First-principles data

| Formula | Space group | Case | Method | Coefficient of the T-linear term in the electronic heat capacity [mJ/(mol K²)] | measured |
|---|---|---|---|---|---|
| rhombohedral PtNi | R-3m, rhombohedral | +0.75% biaxial strain in the (10-10) plane | PBEsol+DMFT | 24.42 | unstrained Pt0.5Ni0.5 (alloy, disordered fcc, Fm-3m): Sommerfeld coefficient = 12.81 mJ/(mol K²) (polycrystal, disordered, low-temperature specific heat) |
| tetragonal Pt2CoSc3 | P4/mmm, tetragonal | +1.5% biaxial strain in the (001) plane | PBEsol+DMFT | 17.556 | - |
| trigonal NbZrGeS6 | P3m1, trigonal | - | PBEsol+DMFT | 7.227 | - |
| orthorhombic Ti2ZrHfGe8 | Pmm2, orthorhombic | - | PBEsol+DMFT | 10.54 | - |
| orthorhombic Pd5Ta | Cmmm, orthorhombic | - | PBEsol+DMFT | 6.552 | - |
| tetragonal Ru2MoNb3 | P4/mmm, tetragonal | - | PBEsol+DMFT | 13.668 | - |
| tetragonal VHf4C2N3 | I4mm, tetragonal | - | PBEsol+DMFT | 11.51 | - |
| CrNi5 | P4/mmm | - | PBEsol+DMFT | 58.668 | - |
| orthorhombic FeNbZr | Pmmn, orthorhombic | 2 + 2 superlattice | PBEsol+DMFT | 12.462 | - |
| tetragonal RuYLa2Ca | P4/mmm, tetragonal | - | PBEsol+DMFT | 12.005 | - |
| tetragonal Co2B | I4/mcm, tetragonal | at 2.5 GPa | PBEsol+DMFT | 32.25 | Co2B (I4/mcm) at ambient pressure: Sommerfeld coefficient = 13.401 mJ/(mol K²) |
| tetragonal Ni4Fe2AlMgC2 | I4/mmm, tetragonal | - | PBEsol+DMFT | 23.32 | - |